formula; space group; case; functional; remark; result
SrCuInSe3; P21/m; -; r²SCAN+rVV10 shifted to the HSE06 gap; -; "static index of refraction (electronic only) 2.72; high-frequency relative permittivity 7.42; refractive index n (λ = 589 nm) 3.10; optical anisotropy Δn in the long-wavelength limit 0.206; refractive-index anisotropy at 589 nm 0.476; absorption threshold for vertical transitions at α = 1 μm⁻¹ 1.37 eV"
aragonite calcium carbonate; -; Cu at an interstitial site (Cu(i)), growth conditions most conducive to defect formation; r²SCAN with HSE06 band edges; further charges may be stable; formation energy with the Fermi level at midgap 2.75 eV
VTa2Se4; No. 12; -; r2SCAN meta-GGA; -; V-site μ_spin magnitude (incl. SOC) 2.18 Bohr magnetons
Ni5GeSi; No. 123; -; TM; -; computed bandgap 0.0 eV
Ir4La2AsP3; No. 115; -; r2SCAN meta-GGA; -; "plasma frequency 3.22 eV; Fermi velocity v_F (rms) 4.21 ×10⁵ m/s; bulk resistivity × electron mean free path 21.1 ×10⁻¹⁶ Ω m²; min. plasma freq. 2.37 eV; plasma frequency along the direction where it is highest 3.58 eV; product of bulk resistivity and mean free path (ρ_0λ) along the optimal axis 17.1 ×10⁻¹⁶ Ω m²"
Pd4Ni3Mo; No. 115; -; EAM (force field); -; "arithmetic mean of the Voigt and Reuss shear moduli 36.13 GPa; aggregate Young's modulus Y (VRH) 100.6 GPa; elastic modulus C11 175.6 GPa; elastic modulus C12 142.4 GPa; elastic modulus C13 148.6 GPa; elastic modulus C33 169.3 GPa"
film of tetragonal CuInSe2(101) on antifluorite K2S(110); -; -; r²SCAN+rVV10 with HSE06 band edges; -; "valence band offset of the film with respect to the substrate 1.27 eV; conduction band offset of the film with respect to the substrate -1.34 eV"
Zr5Te6; No. 164; La-for-Zr substitution (La(Zr)) (site 1 of 4), sublattice concentration 1/15; DFT (PBEsol); -; DOS within ~0.4 eV of E_F 0.624 states/eV per atom
XeF2 (xenon difluoride); No. 139; (110) face; r²SCAN+rVV10; -; surface ionisation energy 7.5 eV
CoCuCa2N2; No. 47; evaluated at temperature T = 600 K; r2SCAN meta-GGA; -; "median heat-carrier MFP 9.4 nm; median group velocity of heat-carrying phonons 3.6 km/s; κ-weighted median phonon relaxation time 2.8 ps"
Zn2Au2Rh; No. 65; -; r2SCAN meta-GGA; -; "d_NN(Rh–Zn) 2.58 Å; d_NN(Au–Zn) 2.68 Å"
La2YScP4; P2/m; -; r2SCAN meta-GGA; -; "imaginary dielectric function ε_2 (interband only) at 0.5 eV 1.7; imaginary dielectric function ε_2 (interband only) at 0.75 eV 8.6; imaginary dielectric function ε_2 (interband only) at 1 eV 11; imaginary dielectric function ε_2 (interband only) at 1.25 eV 10; imaginary dielectric function ε_2 (interband only) at 1.5 eV 11; imaginary dielectric function ε_2 (interband only) at 2 eV 9.1"